Simulation summary

Formula  Space group  Theory  Result
tin telluride (Sn2Te3)  R-3m, no. 166  r2SCAN+rVV10  barrier to sliding 3.14 meV/Å²
LiPt2Bi4 intermetallic  R-3m, no. 166  r2SCAN+D4  barrier to sliding 10.95 meV/Å²; barrier to sliding, at the harder gap if there are two 10.95 meV/Å²